monoclinic MnGeI₄ [C2/m]
functional: HSE06
largest sphere-integrated Mn moment magnitude: 4.63 μB

MoSbO5 [P21/c]
functional: HSE06
largest sphere-integrated Mo moment magnitude: 0.47 μB

monoclinic potassium protactinium vanadium oxide (KPaVO₅) [C2/c]
functional: HSE06
largest sphere-integrated V moment magnitude: 0.72 μB

VO2(B) [C2/m]
functional: HSE06
largest sphere-integrated V moment magnitude: 0.86 μB

NaAgRhF6 [P42nm]
functional: HSE06
largest sphere-integrated Rh moment magnitude: 0.56 μB

monoclinic rubidium potassium copper chloride (RbK₂Cu₂Cl₆) [C2/m]
functional: HSE06
largest sphere-integrated Cu moment magnitude: 0.35 μB

monoclinic barium lead manganese bromide (BaPb₂MnBr₈) [P2/m]
functional: HSE06
largest sphere-integrated Mn moment magnitude: 4.57 μB